DFT results

According to LDA+U, VSe (Cmcm) (uniaxially strained by +1.5% along [010]) has a net moment of 0.00 μB per atom.
According to HSEsol, BaCdGa4O8 (Imm2) has a net moment of 0.00 μB per atom.
At the DFT (r2SCAN) level, Ni6CuAu (P2/c) (2 + 2 superlattice) (remark: doubtful: differences from other cells or methods may come from unequal k-meshes, smearings or other settings) shows a net moment of 0.49 μB per atom.
According to hybrid DFT (HSE06), Ba3Nb2O7 (I4/mmm) has a net moment of 0.03 μB per atom.
At the r2SCAN+U level, Ni2PdF6 (P-31m) shows a net moment of 0.22 μB per atom.
At the DFT (r2SCAN) level, Hf2WSi2 (P4/mbm) shows a net moment of 0.00 μB per atom.
According to HSE06+D3(BJ), Cu2RhCl6 (R-3) has a net moment of 0.11 μB per atom.
At the PBEsol+SOC level, V2InO6 (C2/m) shows a net moment of 0.11 μB per atom.
At the r2SCAN+U level, Rb3UO4 (Cmmm) shows a net moment of 0.00 μB per atom.
According to hybrid DFT (HSE06), MnSn2TaO8 (Cmmm) has a net moment of 0.33 μB per atom.
At the r2SCAN+U+rVV10 level, AgCrCl6 (C2/m) shows a net moment of 0.28 μB per atom.
According to r2SCAN+rVV10, Mg8Hg23TcSe32 (P-42m) (remark: the magnetic order is undecided) has a net moment of 0.00 μB per atom.
At the rev-vdW-DF2 level, ScTiCo2 (I4/mmm) shows a net moment of 0.24 μB per atom.
According to r2SCAN+SOC, ScMnRh2 (P4/mmm) has a net moment of 1.11 μB per atom.
According to DFT (r2SCAN), Pd5AlTe2 (I4/mmm) has a net moment of 0.00 μB per atom.
At the DFT (r2SCAN) level, the (010) surface plane of FeCo6Ga3 (P2_1/m) (8.0 Å thick) shows a net moment of 1.19 μB per atom.
At the DFT (r2SCAN) level, Pd2CuIn (I4/mmm) shows a net moment of 0.00 μB per atom.
According to MS1, CrPt9Cu2 (P4/mmm) has a net moment of 0.24 μB per atom.
According to r2SCAN+rVV10, KTcH2Br8 (P-1) has a net moment of 0.00 μB per atom.
At the r2SCAN+U level, Ca12Co7ScO24 (C2) shows a net moment of 0.14 μB per atom.
At the OFR2 level, FePdS2 (P-6m2) (-3% uniaxial strain along [0001]) shows a net moment of 0.24 μB per atom.
According to DFT (r2SCAN), Cu2ScO4 (I4_1/a) has a net moment of 0.00 μB per atom.
At the DFT (r2SCAN) level, RbRh2As2 (I4/mmm) shows a net moment of 0.00 μB per atom.
According to r2SCAN+U+rVV10, MgCr(CO3)2 (P-1) has a net moment of 0.00 μB per atom.
At the PBEsol+SOC level, Na2AuCoO4 (Pm) (at 2 GPa) shows a net moment of 0.00 μB per atom.
At the DFT (r2SCAN) level, Zr5Pt3 (P6_3/mcm) shows a net moment of 0.00 μB per atom.
According to r2SCAN+rVV10, HfRu2Se6 (Pm) has a net moment of 0.00 μB per atom.
According to r2SCAN+rVV10, MnCo3Pt2Ni2 (P-4m2) (at 16 GPa) has a net moment of 1.41 μB per atom.
At the hybrid DFT (HSE06) level, KLaVWO6 (R-3) shows a net moment of 0.00 μB per atom.
According to DFT (r2SCAN), Hf2Cr4Ge3C3 (C2/c) has a net moment of 0.00 μB per atom.
According to r2SCAN+rVV10, Au6InAl2 (I4/mmm) has a net moment of 0.00 μB per atom.
According to r2SCAN+U, AgCo2GaF8 (C2/m) has a net moment of 0.00 μB per atom.